DFT results

formula & symmetry & case & theory & remark & result & experimental value \\
\hline
non-crystalline Si$_{0.59}$Mg$_{0.33}$Al$_{0.08}$O$_x$ & - & - & r2SCAN+rVV10 & a learned potential made the glass & mean Born charge of Al 2.70 e; mean Born charge of Mg 2.05 e; mean Born charge of O -1.67 e; mean Born charge of Si 3.11 e & - \\
ordered SnS$_{1.5}$Se$_{0.5}$ & P$\bar{1}$ & - & DFT-LDA & - & calculated band-gap energy 0.63 eV & - \\
CaLu$_2$O$_4$ & Pnma & - & r2SCAN meta-GGA & - & hydrostatic pressure coefficient of the energy gap -20.1 meV/GPa; calculated dE_g/d ln V 2.45 eV; calculated volume deformation potential of the minimum direct band gap 2.45 eV; modulus of hydrostatic compression 122 GPa & - \\
Na3SbO3 & I-43m & Sb on Na's site & HSE06 hybrid DFT & - & (2+/+) level relative to the valence band maximum 1.16 eV; (2+/+) level's depth below the conduction band minimum 2.93 eV; (+/0) level relative to the valence band maximum 2.06 eV; (+/0) level's depth below the conduction band minimum 2.03 eV; (0/−) level relative to the valence band maximum 3.27 eV; (0/−) level's depth below the conduction band minimum 0.82 eV & - \\
CaAgP & Pnma & - & r2SCAN meta-GGA & - & energy separation ΔE to the next valence band 0.46 eV & - \\
Ac$_3$Ni$_2$GaO$_9$ & P$\bar{3}$m1 & - & r2SCAN+U & - & electronic density of states N(E$_F$) with SO coupling 0.09 per eV per atom & - \\
Pt$_2$Ga$_2$Sn & P$\bar{3}$m1 & - & PET-OMat-S (machine-learned potential) & - & second-order elastic constant C$_{44}$ 34.95 GPa; Poisson's ratio (Voigt–Reuss–Hill average) 0.375; longitudinal wave velocity of the polycrystalline aggregate 3.735 km s⁻¹; shear sound speed (polycrystalline) 1.669 km s⁻¹; Debye temperature from elastic wave velocities 210.7 K & - \\
GaAl$_2$NP$_2$ & Imm2 & - & vdW-DF2 & - & minimum optical phonon frequency ω$_{min}$ at the Γ point (imaginary modes negative) 107.0 cm-1 & - \\
ScCu$_2$Sn$_3$ & P6/mmm & lattice parameters set to ScCu$_2$Al$_3$ values & r2SCAN+SOC & - & electronic DOS in a window of about ±0.2 eV centered on the Fermi energy 0.423 states/eV per atom & - \\
BaZrSb$_2$ & R$\bar{3}$m & - & r2SCAN+rVV10 & - & plasma frequency 2.22 eV; Fermi velocity v$_F$ (rms) 5.66 ×10⁵ m/s; interconnect figure of merit ρλ 57.9 ×10⁻¹⁶ Ω m²; ω$_p$,min 1.95 eV; largest principal plasma frequency 2.34 eV; resistivity–mean free path product along the best axis 52.1 ×10⁻¹⁶ Ω m² & - \\
Mg$_4$IrPd$_2$ & R$\bar{3}$m & - & r2SCAN meta-GGA & - & density of states at the Fermi level 0.32 per eV per atom & - \\
Sr2CuGaO3S & P4/nmm & Li on Sr's site, site 2c at 0.25 0.25 0.18, in the growth that favours it most & r2SCAN with HSE06 band edges & - & E$_{form}$ at the VBM (q = 0) 1.67 eV; E$_{form}$ at the VBM (q = -1) 1.77 eV & - \\
bismuthinite (bismuth sulphide) & Pnma & ε$_{biax}$ = +1.5% in the (100) plane & r2SCAN+D3(BJ) & - & reciprocal of the direction-averaged inverse hole effective mass 1.609 m0; strain-induced change in total energy 2.946 meV/atom; mean in-plane stress (negative in compression) 1.268 GPa & - \\
Hf$_4$RhIn & P4/mmm & - & r2SCAN meta-GGA & metallic, and in good metals electrons carry most of the heat & electron thermal conductivity k$_e$ at 300 K (WF law) 22 W m⁻¹ K⁻¹; bulk-to-shear modulus ratio 2.34; longitudinal wave velocity 3.96 km s⁻¹; transverse sound velocity 2.07 km s⁻¹; average speed of sound 2.32 km s⁻¹; θ$_D$ 252 K; minimal lattice thermal conductivity (k$_{min}$) 0.60 W m⁻¹ K⁻¹ & - \\
orthorhombic palladium diselenide & - & - & r2SCAN meta-GGA & - & calculated min. direct gap 0.92 eV & - \\
TaRhCo$_4$ & F$\bar{4}$3m & - & DFT (PBEsol) & - & minimum optical phonon frequency ω$_{min}$ at the Γ point (imaginary modes negative) 105.0 cm-1 & - \\
Zn2FeRh3O8 & R-3m & at 600 K & r2SCAN+U & - & lattice thermal conductivity along the a axis within a single 100 nm grain 8.8 W m⁻¹ K⁻¹; single-grain lattice thermal conductivity κ$_l$ (b axis, 100 nm grain) 8.8 W m⁻¹ K⁻¹; lattice contribution to the thermal conductivity along c within one grain of size 100 nm 6.7 W m⁻¹ K⁻¹ & - \\
C3S2 & Cmce & at 0.5 GPa & rVV10 & - & minimum optical phonon frequency ω$_{min}$ at the Γ point (imaginary modes negative) 29.59 cm-1 & - \\
Sc$_2$Se$_2$Te & Immm & (001) biaxial strain, ε$_∥$ = +1%, ε$_⊥$ = 0 & SCAN+rVV10 & - & reciprocal of the direction-averaged inverse hole effective mass 0.259 m0; strain-induced change in total energy 1.771 meV/atom; mean in-plane stress (negative in compression) 1.354 GPa & - \\
cubic potassium metatantalate & - & - & r2SCAN+D3 & - & compressional wave velocity v$_p$ 7.49 km s⁻¹; transverse sound velocity 4.41 km s⁻¹; θ$_D$ 620 K & Debye temperature = 594 K (cubic perovskite, from elastic constants) \\
Cu2ZnSiS4 & Pc & electrons & HSE06 + SOC & - & (S²σ/τ)_max at T = 300 K subject to abs(S) ≥ 100 μV/K 2.4 ×10¹⁰ W/(m K² s) & - \\
cobalt digermanide & Cmce & - & r2SCAN meta-GGA & - & stiffness coefficient c$_{11}$ 251 GPa; stiffness coefficient c$_{12}$ 91.4 GPa; stiffness coefficient c$_{13}$ 90.5 GPa; stiffness coefficient c$_{22}$ 260 GPa; stiffness coefficient c$_{23}$ 86.7 GPa; stiffness coefficient c$_{33}$ 261 GPa & - \\
La12Co5Ni & C2/m & - & r2SCAN+rVV10 & - & mean Bader charge on lanthanum atoms 0.75 e; mean Bader charge on cobalt atoms -1.51 e; mean Bader charge on nickel atoms -1.50 e & - \\
MgCdHg$_2$Se$_4$ & Pmm2 & - & r2SCAN meta-GGA & - & average volume per atom 28.6 Å^3/atom & - \\
ZrMoP & P$\bar{6}$2m & - & r2SCAN meta-GGA & - & superconducting critical temperature T$_c$ at μ* = 0.10 0.00 K; superconducting critical temperature T$_c$ at μ* = 0.16 0.00 K & - \\
TeSe$_2$ & C2 & - & PBEsol on HSE06 bands + SOC & - & mean mobility of electrons over crystal directions at 300 K 600.0 cm2/V·s; 300 K electron mobility averaged within the strain plane 738.9 cm2/V·s; 300 K electron mobility, perpendicular to the plane of strain 322.3 cm2/V·s; p-type carrier mobility at 300 K (orientational average) 123.0 cm2/V·s; mean in-plane hole mobility at 300 K (plane of strain) 153.7 cm2/V·s; hole mobility perpendicular to the strained plane at 300 K 61.74 cm2/V·s & - \\
Mo$_4$S$_2$TeSe$_5$ & Pm & - & SCAN+rVV10 & - & calculated band-gap energy 0.92 eV & - \\
Ta$_4$Cr$_3$Mn & P4/mmm & - & r2SCAN meta-GGA & - & plasma frequency 4.93 eV; Fermi velocity v$_F$ (rms) 4.57 ×10⁵ m/s; interconnect figure of merit ρλ 10.0 ×10⁻¹⁶ Ω m²; ω$_p$,min 3.68 eV; largest principal plasma frequency 5.44 eV; resistivity–mean free path product along the best axis 7.96 ×10⁻¹⁶ Ω m² & - \\
K$_2$Ti$_2$Sn$_2$O$_7$ & P$\bar{3}$m1 & - & r2SCAN meta-GGA & - & shortest Ti–O distance 1.81 Å; shortest Sn–O distance 2.08 Å; shortest K–O distance 2.85 Å & - \\
CoTe2 & P63mc & - & r2SCAN+rVV10 & - & imaginary part of the interband dielectric function at 0.5 eV 19; imaginary part of the interband dielectric function at 0.75 eV 26; imaginary part of the interband dielectric function at 1 eV 23; imaginary part of the interband dielectric function at 1.25 eV 34; imaginary part of the interband dielectric function at 1.5 eV 20; imaginary part of the interband dielectric function at 2 eV 16 & - \\
Y$_3$NiBS$_7$ & P6$_3$ & - & HSE06, on the structure from r2SCAN & - & ε$_∞$ 6.64 & - \\
1L-PtSe$_2$ in contact with Co(0001) & - & - & r2SCAN+rVV10 & - & work of adhesion W$_{adh}$ for rigid separation 1.50 J/m2; equilibrium interlayer distance d$_{eq}$ 2.22 Å; contact work function 5.10 eV; E$_{vac}$(with sheet) − E$_{vac}$(without sheet) -0.113 eV & - \\